First-principles data

Formula & Symmetry & Functional & Bulk modulus K [GPa] \\
\hline
Hf$_2$N$_3$Nb$_2$ & Imm2 & MACE-MPA-0 (machine-learned potential) & 262 \\
CeNiSi & I4$_1$md & r2SCAN meta-GGA & 96 \\
InTa7O19 & P-6c2 & r2SCAN meta-GGA & 206 \\
Pd$_4$Pt$_2$Zn & C2/m & r2SCAN meta-GGA & 201 \\
CaY2Ge2 & P4/mbm & r2SCAN meta-GGA & 67 \\
CaIn$_2$O$_4$ & Fd$\bar{3}$m & r2SCAN meta-GGA & 137 \\
Bi$_4$O$_{12}$Si$_3$ & I$\bar{4}$3d & MS2 & 64 \\
Au$_2$Bi$_4$Sr & Cmmm & r²SCAN+rVV10 & 52 \\
Y2Ni2Sn & Cmmm & r2SCAN meta-GGA & 90 \\
Ca$_2$Pd$_2$Zn$_3$ & C2/m & r2SCAN meta-GGA & 60 \\
CdO$_6$Sb$_2$ & P$\bar{3}$1m & r2SCAN meta-GGA & 128 \\
Ti4C2SbP & P-6m2 & PET-MAD-S 1.6 (machine-learned potential) & 147 \\
S$_4$Sc$_3$ & I4/mmm & r2SCAN meta-GGA & 89 \\
CaI$_6$K$_2$Mg & Pm & rVV10 & 17 \\
SSc$_6$Te$_2$ & P2$_1$/c & r2SCAN meta-GGA & 69 \\
Pb3ZrTi2O9 & Pmm2 & r2SCAN meta-GGA & 91 \\
B$_4$O$_{11}$Sc$_2$Sr$_2$ & P$\bar{1}$ & r2SCAN meta-GGA & 114 \\
Ni$_2$TaZn & Fm$\bar{3}$m & r2SCAN meta-GGA & 209 \\
In$_2$Te & P$\bar{3}$m1 & r²SCAN+rVV10 & 31 \\
π-BLuO$_3$ & - & r2SCAN meta-GGA & 188 \\
Sc2OsCd & P4/mmm & r²SCAN+rVV10 & 103 \\
BeCl$_4$Cu$_2$ & I$\bar{4}$2m & PET-OMAD-S (machine-learned potential) & 34 \\
HfScSi$_2$ & Amm2 & r2SCAN meta-GGA & 132 \\
AlGa$_3$P$_3$Sb & P3m1 & PET-MAD-S 1.6 (machine-learned potential) & 70 \\